First-principles data

According to r2SCAN, tetragonal Ir5Ta4 in I4/mmm, No. 139 has a volume of the unit cell (Z = 2) of 283.8 Å³.
According to optB88-vdW, tetragonal ordered Cu2Sb0.5As0.5 in P4mm, No. 99 has a unit cell volume (6 atoms) of 94.55 Å³.
According to r2SCAN, orthorhombic CoO(OH) (cobalt oxyhydroxide) in P212121, No. 19 has a cell volume of 108.6 Å³ and a number of formula units Z of 4.
According to r2SCAN, monoclinic Zn4Co2La3 in C2/m, No. 12 has a volume of the conventional unit cell of 394.9 Å³ and a number of atoms in the cell of 18.
At the PET-OMat-S (machine-learned potential) level, orthorhombic WVNbHfO8 in Pmmm, No. 47 shows a unit-cell volume of 145.7 Å³ and a number of formula units Z of 1.
At the PBEsol level, CrSi2 in Fm-3m shows a volume of the unit cell (12 atoms) of 175.3 Å³ and a volume per atom of 14.60 Å³.
At the PBEsol level, rhombohedral InCu in R-3m, No. 166 shows a cell volume V (hexagonal axes) of 103.9 Å³ and a number of atoms in the cell of 6.
At the r2SCAN level, trigonal OsScSrO6 in P312, No. 149 shows a volume of the conventional unit cell of 128.3 Å³ and a number of atoms in the cell of 9.